Computed values

| Formula | Space group | Case | Theory | κ_ph ∥ a [W/m·K] | κ_lat (b axis) [W/m·K] | c-axis phonon thermal conductivity k_ph [W/m·K] |
|---|---|---|---|---|---|---|
| Li2ZrF6 | P-31m | at 300 K | DFT-r2SCAN | 3.3 | 3.3 | 4.2 |